Task: estimate the HSE06+D3 result for GeSbSe3 (space group P-31m).
Answer: total spin moment 0.00 μB/formula unit

Q: What does r²SCAN give for Na2SnF6 (space group Fddd)?
A: The total spin moment is 0.00 μB/formula unit.